- Fe2CuS6 in Pnnm: DFT (PBE) conventional cell volume (18 atoms) 261.7 Å³
- PdMg2O3 in Immm: vdW-DF conventional cell volume 130.8 Å³, number of formula units Z 2
- MoW2Ta in Immm: r2SCAN meta-GGA conventional cell volume (Z = 2) 130.1 Å³
- Na2CsAsO4 in I-42m: HSE06 hybrid DFT conventional cell volume 272.3 Å³, number of atoms in the cell 16
- RbK2Bi in P63/mmc: r²SCAN+rVV10 conventional cell volume (8 atoms) 373.3 Å³
- Sn2AgLiTe2F2 in P-4m2: PET-MAD-S 1.6 (machine-learned potential) conventional cell volume (8 atoms) 171.5 Å³, volume per atom 21.44 Å³
- BiAm in R-3m: DFT (PBEsol) conventional cell volume (hexagonal axes, 6 atoms) 194.1 Å³
- In2BP2Sb in I4mm: PET-OMat-S (machine-learned potential) conventional cell volume 313.7 Å³, number of atoms in the cell 12
- AlScSi in P-6m2: DFT (PBEsol) conventional cell volume (Z = 1) 52.15 Å³
- InCd2NaBr6 in R3: r2SCAN meta-GGA conventional cell volume (hexagonal axes) 924.2 Å³, number of atoms in the cell 30
- Pu2O2S in P-3m1: r2SCAN meta-GGA conventional cell volume 88.63 Å³, number of atoms in the cell 5, volume per atom 17.73 Å³
- RuFe in Fd-3m: PET-OMat-S (machine-learned potential) (remark: not the ground state) conventional cell volume 413.0 Å³, number of formula units Z 16
- GeHf5N8 in R-3m: r2SCAN meta-GGA conventional cell volume (hexagonal axes, Z = 3) 531.7 Å³
- SrSi2 in P4332: DFT (PBEsol) conventional cell volume 272.4 Å³, number of formula units Z 4, volume per atom 22.70 Å³
- Hg4S2SeTe in I-42m: DFT (PBEsol) conventional cell volume (16 atoms) 453.7 Å³
- Al2Ga3InSb6 in Cm: PET-OMAD-S (machine-learned potential) conventional cell volume 712.5 Å³, number of formula units Z 2
- CuRb3F5 in Immm: r2SCAN meta-GGA conventional cell volume 328.9 Å³, number of formula units Z 2
- Al4NPSb2 in R3m: PET-OMat-S (machine-learned potential) conventional cell volume (hexagonal axes, 24 atoms) 530.5 Å³
- Cd2Li2S3 in R-3m: r²SCAN+rVV10 conventional cell volume (hexagonal axes, 21 atoms) 375.5 Å³
- Ga4NAs2Sb in Fmm2: DFT (PBEsol) conventional cell volume 649.2 Å³, number of atoms in the cell 32
- ZnCaAsCl in R-3m: HSE06+D3 conventional cell volume (hexagonal axes, Z = 6) 564.7 Å³
- Ni2YB2C in I4/mmm: DFT (PBE) conventional cell volume 130.7 Å³, number of formula units Z 2
- Ti7HfBa8O24 in I4mm: r²SCAN+rVV10 conventional cell volume 1038 Å³, number of formula units Z 2
- CuLi2As in Fm-3m: DFT (PBEsol) conventional cell volume (Z = 4) 208.4 Å³